r²SCAN+rVV10 gives amorphous Si–Te–S (20 at.% Si, 27 at.% Te and 53 at.% S) (remark: a learned potential made the glass; this method failed its lab check; its conductivities tend to be low) an AF thermal conductivity at 600 K of 0.165 W/(m·K).
DFT-r2SCAN gives Rh₃Y (No. 166) an ε′(633 nm) of -12 and an imaginary dielectric function ε2(633 nm) of 27.
r²SCAN with HSE06 band edges gives H in an interstitial position in SrS₃ (strontium trisulfide) (No. 113) an E(+/0) - E_VBM of 1.12 eV, an E_CBM - E(+/0) of 1.47 eV, an E(0/-) - E_VBM of 1.18 eV and an E_CBM - E(0/-) of 1.41 eV.
r²SCAN+U gives Mn₂Mg₃O₈ (No. 64) (remark: without LO-TO splitting) an ω_max(Γ) of 868 cm^-1.